Simulation summary

Q: What does optB88-vdW give for orthorhombic EuCdGeSe4 [Ama2]?
A: The unit cell volume (28 atoms) is 765.8 Å³ and the volume per atom is 27.35 Å³.